Computed values

With r²SCAN, we obtain for Cs3AgO (P63/mmc) a conventional cell volume (Z = 2) of 407.8 Å³. Calculations on CuFeIrS4 (Imma) with r²SCAN yield a conventional cell volume (28 atoms) of 461.4 Å³. With LDA, we obtain for zinc-blende GaAs (F-43m) a conventional cell volume (Z = 4) of 178.7 Å³ and a volume per atom of 22.33 Å³. Calculations on C16H6Cl2N4 (P21/c) with r2SCAN+D3(BJ) yield a conventional cell volume (56 atoms) of 626.3 Å³. With r²SCAN, we obtain for SrRh6As4 (P-6m2) a conventional cell volume (11 atoms) of 174.2 Å³ and a volume per atom of 15.84 Å³. Calculations on W2IrPt (Pmmm) with PBEsol yield a conventional cell volume (4 atoms) of 59.64 Å³. With revPBE+D3, we obtain for NaClO3 (P213) a conventional cell volume of 291.2 Å³ and a number of formula units Z of 4. Calculations on CaCl4 (P-1) with optB88-vdW yield a conventional cell volume of 256.7 Å³ and a number of atoms in the cell of 10. With PBEsol, we obtain for cubic Laves phase YAl2 a conventional cell volume of 475.9 Å³ and a number of atoms in the cell of 24. Calculations on Er5Ru19P12 (P-62m) with r²SCAN yield a conventional cell volume (36 atoms) of 527.0 Å³ and a volume per atom of 14.64 Å³. Calculations on Tl2NiZrTe4 (I-42m) with r²SCAN (remark: doubtful) yield a conventional cell volume of 517.3 Å³ and a number of formula units Z of 2. With LDA, we obtain for NaLiSe2 (P63/mmc) a conventional cell volume of 165.3 Å³ and a number of atoms in the cell of 8. Calculations on Fe6CoNi2Si3 (Imm2) with PBEsol yield a conventional cell volume of 257.5 Å³ and a number of atoms in the cell of 24. Calculations on Zr6MnZn5 (Immm) with r²SCAN yield a conventional cell volume (24 atoms) of 431.5 Å³. With MS2, we obtain for Pd3P2S8 (P-3m1) a conventional cell volume (Z = 1) of 314.6 Å³. Calculations on ordered RbAl0.5Ga0.5Se1.5S0.5 (P1) with LAK yield a conventional cell volume (8 atoms) of 252.1 Å³. With vdW-DF-C09, we obtain for KAuF6 (R-3) a conventional cell volume (hexagonal axes, 24 atoms) of 339.2 Å³. With r²SCAN, we obtain for Cu3TaTe4 (I-4c2) a conventional cell volume of 870.1 Å³ and a number of atoms in the cell of 32. Calculations on In8N5P3 (P3m1) with PBE yield a conventional cell volume of 311.1 Å³, a number of atoms in the cell of 16 and a volume per atom of 19.44 Å³. Calculations on B20 PtAl (P213) with EAM (force field) yield a conventional cell volume (Z = 4) of 122.5 Å³. With r²SCAN, we obtain for SrCoSi (P4/nmm) a conventional cell volume of 137.3 Å³ and a number of formula units Z of 2. Calculations on AlRuReO6 (P42nm) with r²SCAN yield a conventional cell volume of 178.9 Å³ and a number of atoms in the cell of 18. With PBEsol, we obtain for Cu2CoMnO4 (I-4m2) a conventional cell volume (Z = 2) of 149.8 Å³. With optB88-vdW, we obtain for CsH2I (Pmmn) a conventional cell volume (Z = 2) of 242.6 Å³ and a volume per atom of 30.32 Å³.